DFT-r2SCAN predicts that O4 Ti1 Zr1 in C2/m (uniaxial [001] strain of -1.5%) has a d_max from Ti to its first coordination shell of 2.148 angstrom and an average transverse strain of 0.488 %.